{"compound": "Bi2HfTiO7", "space_group": "Imma, No. 74", "method": "HSE06", "cell volume [Å³]": 576.4, "number of formula units Z": 4}
{"compound": "Hf2V", "space_group": "P-6m2", "method": "PBEsol", "cell volume (Z = 1) [Å³]": 56.13}
{"compound": "W3MoS2O6", "space_group": "Cm", "method": "PBE+D3(BJ)", "cell volume [Å³]": 320.0, "number of formula units Z": 2, "volume per atom [Å³]": 13.34}
{"compound": "Ba9BiAs2O3", "space_group": "P-3m1, No. 164", "method": "MACE-MPA-0 (machine-learned potential)", "cell volume [Å³]": 490.5, "number of atoms in the cell": 15}
{"compound": "BaY2CoO5", "space_group": "Immm, No. 71", "method": "PBEsol", "cell volume (Z = 2) [Å³]": 238.6}
{"compound": "Na5Hg3", "space_group": "I4/mcm, No. 140", "method": "PBE", "cell volume (32 atoms) [Å³]": 942.7}
{"compound": "B6P", "space_group": "R-3m, No. 166", "method": "r²SCAN", "cell volume (hexagonal axes) [Å³]": 365.8, "number of atoms in the cell": 42}
{"compound": "InGa3As4", "space_group": "P-43m", "method": "vdW-DF-C09", "cell volume (8 atoms) [Å³]": 196.8}
{"compound": "langasite Ba3Fe3TaSi2O14", "method": "HSE06", "cell volume [Å³]": 334.4, "number of formula units Z": 1}
{"compound": "K2Pd3Sb", "space_group": "R-3m, No. 166", "method": "r²SCAN", "cell volume (hexagonal axes, 18 atoms) [Å³]": 388.3}
{"compound": "Rb2Ca2AsSb", "space_group": "P4mm", "method": "PET-MAD-S 1.6 (machine-learned potential)", "cell volume [Å³]": 226.9, "number of atoms in the cell": 6}
{"compound": "FeVWO7", "space_group": "P-1, No. 2", "method": "r²SCAN+U", "cell volume [Å³]": 352.4, "number of atoms in the cell": 20}
{"compound": "La3NpO6Cl3", "space_group": "P6_3/m, No. 176", "method": "r²SCAN+U", "cell volume [Å³]": 442.5, "number of atoms in the cell": 26, "volume per atom [Å³]": 17.02}
{"compound": "Mo3WPt8", "space_group": "C2/m, No. 12", "method": "PBEsol", "cell volume [Å³]": 356.6, "number of atoms in the cell": 24}
{"compound": "KH2PO4", "space_group": "P1, No. 1", "method": "r²SCAN+rVV10", "cell volume [Å³]": 102.2, "number of formula units Z": 1, "volume per atom [Å³]": 12.77}
{"compound": "NaCeP2Se6", "space_group": "P2_1/c, No. 14", "method": "LDA", "cell volume [Å³]": 944.4, "number of formula units Z": 4}
{"compound": "Sc4SnSbN2", "space_group": "P-6m2", "method": "r²SCAN", "cell volume [Å³]": 135.2, "number of atoms in the cell": 8}
{"compound": "K7Ag5Sb4O16", "space_group": "P2, No. 3", "method": "SevenNet-0 (machine-learned potential)", "cell volume (Z = 1) [Å³]": 521.7, "volume per atom [Å³]": 16.30}
{"compound": "SrGaTaO5", "space_group": "C2/c", "method": "mBEEF", "cell volume [Å³]": 441.7, "number of atoms in the cell": 32}
{"compound": "Cd4Se3S", "space_group": "Pm-3m, No. 221", "method": "MACE-MPA-0 (machine-learned potential)", "cell volume [Å³]": 184.0, "number of formula units Z": 1}
{"compound": "Sc2Ir", "space_group": "Fddd, No. 70", "method": "PBE", "cell volume [Å³]": 973.4, "number of formula units Z": 16}
{"compound": "KYO2", "space_group": "R-3m, No. 166", "method": "r²SCAN+rVV10", "cell volume (hexagonal axes, 12 atoms) [Å³]": 189.8, "volume per atom [Å³]": 15.82}
{"compound": "VGe2", "space_group": "I4/mmm, No. 139", "method": "MS-PBEl", "cell volume (6 atoms) [Å³]": 86.49}
{"compound": "Li7Al", "space_group": "P-1", "method": "LDA", "cell volume [Å³]": 137.7, "number of atoms in the cell": 8}